{"compound": "Ir2Li3", "space_group": "R-3m", "method": "r2SCAN", "volume of the unit cell (hexagonal axes) [Å³]": 209.6, "number of atoms in the cell": 15}
{"compound": "Hg3Zn2Se2Te3", "space_group": "Cm", "method": "MACE-MPA-0 (machine-learned potential)", "cell volume [Å³]": 629.1, "number of formula units Z": 2, "volume per atom [Å³]": 31.45}
{"compound": "Ba3InS4Cl", "space_group": "I4/mcm", "method": "r²SCAN+D4", "cell volume [Å³]": 1012, "number of atoms in the cell": 36}
{"compound": "BeB2C2", "space_group": "P-3m1", "method": "r2SCAN", "unit cell volume [Å³]": 39.45, "number of formula units Z": 1}
{"compound": "Sn19Zn4Sr3Ba", "space_group": "R3c", "method": "r²SCAN+rVV10", "cell volume (hexagonal axes) [Å³]": 5118, "number of atoms in the cell": 162}
{"compound": "IrZr", "space_group": "Pm-3m", "method": "vdW-DF3-opt2", "conventional cell volume [Å³]": 35.46, "number of atoms in the cell": 2}
{"compound": "Hg5CdS6", "space_group": "P31m", "method": "Stillinger-Weber (force field)", "conventional cell volume (12 atoms) [Å³]": 301.0, "volume per atom [Å³]": 25.08}
{"compound": "CuAu-I ordered InGaAs2", "space_group": "P-4m2", "method": "r²SCAN+D4", "unit cell volume [Å³]": 101.0, "number of atoms in the cell": 4}